[hybrid DFT (HSE06)] α-Al2O3 (R-3c), Hf dopant on an Al site next to a Si dopant on an Al site (remark: Hf_Al–Si_Al(-4) can rearrange into a lower defect; some electrons of Hf_Al–Si_Al(-4) may be the host's own; some electrons of Si_Al(-3) may be the host's own): association energy for (Hf_Al-Si_Al)⁴⁻ from Hf_Al⁻ + Si_Al³⁻ (positive = bound) = 2.20 eV
[r2SCAN+rVV10] BSeF (P3m1): lattice strain on going from bulk to free-standing monolayer = 0.3 %, basal spacing of the crystal = 5.10 Å, min. interlayer contact length = 3.41 Å
[DFT (r2SCAN)] Ag2Zn3 (I4/mmm): optical dielectric constant (real part, 633 nm) = -13, imaginary permittivity ε″ at 633 nm = 17
[r2SCAN + spin-orbit coupling] CuCrS2 (R3m): anisotropy constant K = -0.40 MJ/m³, magnetic anisotropy ΔE = -0.16 meV per magnetic atom
[DFT (r2SCAN)] Ba2Pd (I41/amd): plasma energy = 2.06 eV, RMS Fermi velocity = 3.51 ×10⁵ m/s, λ × ρ0 = 43.8 ×10⁻¹⁶ Ω m², lowest Drude plasma frequency = 1.97 eV, Drude plasma energy (maximum over directions) = 2.23 eV, ρ × λ (best axis) = 34.9 ×10⁻¹⁶ Ω m²
[DFT (r2SCAN)] GaAsO4 (F-43m) (remark: doubtful): directionally averaged hole effective mass (harmonic mean) = 2.275 mₑ
[HSE06 + spin-orbit coupling] CuHg2GaS4 (I-4): ni(600 K) = 1.9e+15 per cm³, ni(900 K) = 9.3e+16 per cm³
[r2SCAN+U] BaZnFeF7 (P21/c): ΔHf = -3.14 eV atom⁻¹
[DFT (r2SCAN)] La2Au3Ga4Ge (P-4m2): EFG Vzz (La) = -4.98 ×10²¹ V/m², EFG asymmetry parameter η at the La site = 0.93, La quadrupolar coupling magnitude = 24.8 MHz, position of the highest-frequency peak in the lanthanum NQR spectrum = 4.83 MHz, EFG Vzz (Ge) = -13.3 ×10²¹ V/m², EFG asymmetry parameter η at the Ge site = 0.00
[DFT (r2SCAN)] HoMnSi (Pnma): plasma energy = 1.95 eV, RMS Fermi velocity = 1.84 ×10⁵ m/s, λ × ρ0 = 25.9 ×10⁻¹⁶ Ω m², lowest Drude plasma frequency = 1.71 eV, Drude plasma energy (maximum over directions) = 2.24 eV, ρ × λ (best axis) = 19.8 ×10⁻¹⁶ Ω m²
[r2SCAN+U] Zn2MnTa2O8 (C2/c), at 600 K: lattice component of thermal conductivity (κl) = 2.3 W/m-K, phonon thermal conductivity of the isotopically pure crystal = 2.3 W/m-K, κph with boundary scattering for 100 nm grains = 2.0 W/m-K, lattice contribution to the thermal diffusivity = 0.69 mm²/s, volumetric heat capacity at constant volume = 3.33 MJ/(m³ K), specific-heat-weighted anharmonic phonon linewidth in percent of frequency = 5.7
[DFT (PBEsol)] In2GaN2As (P3m1), +4.5% shear strain between [1-100] and [11-20]: lowest zone-centre optic mode frequency (negative when imaginary) = 54.97 cm⁻¹